First-principles data

Formula  Symmetry  Theory  Result
Y6C2N  C2/m  r²SCAN+rVV10  magnetisation 0.056 T; spin polarisation at Fermi level -5 %
Sc2HfPd  P4/mmm  DFT (r2SCAN)  permittivity at 633 nm (ε1) -8.2; permittivity at 633 nm (ε2) 14
Zr4GaC2P  P-6m2  DFT (r2SCAN)  nearest neighbours (Zr–C) 2.33 Å; nearest neighbours (Zr–P) 2.66 Å; nearest neighbours (Zr–Ga) 2.95 Å
AgMgPO4  I-4  DFT (r2SCAN)  refractive indices for light polarised (across c) 1.622; refractive indices for light polarised (along c) 1.628
GeS(100)/BaAl2O4(0001) interface  -  r²SCAN+rVV10 with HSE06 band edges  valence offset (film less substrate) 3.71 eV; conduction offset (film less substrate) -0.23 eV
Co3Pd5  P4/mmm  DFT (r2SCAN)  permittivity at 633 nm (ε1) -13; permittivity at 633 nm (ε2) 22
AlSiS  R-3m  r²SCAN+rVV10  highest phonon frequency 525 cm-1; mean phonon frequency 296 cm-1; Debye temperature of the mean phonon frequency 567 K; widest phonon gap 27 cm-1; zero point energy 55.0 meV/atom; isochoric specific heat at 298 K 0.711 J/(g K)
ScMnFe4  F-43m  DFT (r2SCAN)  lattice constant a 6.952 Å; density 6.390 g/cm³; mean distance to the nearest neighbour 2.598 Å; mean distance from Fe to its 6 nearest neighbours 2.458 Å